crystal	space group	system	method	remark	result	experiment
CaF₆Si	R3̄	-	LDA	doubtful: it includes the strain energy of another functional's geometry	energy of formation -3.8 eV/atom	CaF6Si (tetragonal): formation enthalpy = -2824 kJ/mol (298.15 K)
CuTe2Br	P21/c	-	HSE06 + spin-orbit coupling	-	undoped conductivity over relaxation time (600 K) 4.2e-05 ×10¹⁸ per Ω m s; undoped conductivity over relaxation time (900 K) 0.0044 ×10¹⁸ per Ω m s	-
hexagonal ordered Hf$_{0.5}$Zr$_{0.5}$B$_{2}$	P6/mmm, no. 191	2:2 superlattice	HSE06	-	theoretical band gap 0.0 eV	-
orthorhombic VCrCoIr	Pmmm, no. 47	-	r2SCAN	-	interband ε2 (0.5 eV) 61; interband ε2 (0.75 eV) 51; interband ε2 (1 eV) 49; interband ε2 (1.25 eV) 49; interband ε2 (1.5 eV) 46; interband ε2 (2 eV) 36	-